Calculated properties

Sc2ZrMoO8 in Cmmm, (010) surface, ending in 2 O over Sc2ZrMoO4; DFT-r2SCAN; energy separation of unfilled surface states below the conduction-band bottom 0.12 eV; direction-averaged surface stress (tensile positive) 0.9 N/m
Nb6MoRh in Cmmm; PET-MAD-S 1.6 (machine-learned potential); minimum optical phonon frequency ω$_{min}$ at the Γ point (imaginary modes negative) 133.1 1/cm
O$_{6}$PtSr$_{2}$Ti in I4/m; DFT-r2SCAN (remark: doubtful); effective mass of electrons 0.38 m₀
InPd$_{3}$ in Pm$\bar{3}$m; HSEsol; cell volume per atom 16 Å³ per atom
zinc blende beryllium sulfide in F$\bar{4}$3m, under biaxial strain of +1.5% in the (001) plane; DFT-r2SCAN; ΔE vs. the undeformed cell 3.377 meV/atom; average of the two in-plane principal stresses (tension taken as positive) 2.524 GPa
La3CuSnSe7 in P63; optB86b-vdW; computed E$_{gap}$ 1.3 eV
Ba$_{3}$O$_{6}$Ti$_{2}$ in I4/mmm; PBEsol+SOC; N(E) within ~0.4 eV of E$_{F}$ 0.443 states/eV per atom
Al$_{2}$AsB$_{2}$P$_{3}$ in P3m1; DFT-HSE06 (remark: without LO-TO splitting); highest Γ-point phonon frequency 749 1/cm